O8 Se2 Sr1 Tl2 in R-3m, No. 166 | r2SCAN | volume of the unit cell (hexagonal axes): 637.7 Å³ | number of atoms in the cell: 39 | volume per atom: 16.35 Å³
F6 Rb3 Sb1 in R3, No. 146 | PBEsol+D3 | volume of the unit cell (hexagonal axes, 30 atoms): 612.2 Å³
hafnium oxysulfide (HfOS) in R-3m, No. 166 | r2SCAN+rVV10 | volume of the unit cell (hexagonal axes, 18 atoms): 296.6 Å³ | volume per atom: 16.48 Å³
Be1 Ce2 Rh6 in Fm-3m, No. 225 | r2SCAN | volume of the unit cell (36 atoms): 564.1 Å³
ordered Sn0.25Ge0.75Se in Pm, No. 6 | PBEsol | volume of the unit cell: 184.8 Å³ | number of atoms in the cell: 8
Cr1 V1 in P4/nmm, No. 129 | PBE | volume of the unit cell (Z = 2): 49.56 Å³
As2 Ir2 O7 in Fd-3m, No. 227 | PBEsol | volume of the unit cell: 966.4 Å³ | number of atoms in the cell: 88
Cl1 In1 S1 in R3m, No. 160 | r2SCAN+rVV10 | volume of the unit cell (hexagonal axes, Z = 3): 221.0 Å³